Computed values

Calculations on ScAg3GaBi3 [P4mm, No. 99] with r2SCAN+rVV10 yield a net spin moment of 0.0 Bohr magnetons per atom. Calculations on KCaWReO8 [P2/c, No. 13] with r2SCAN meta-GGA yield a bulk elastic modulus of 47 GPa.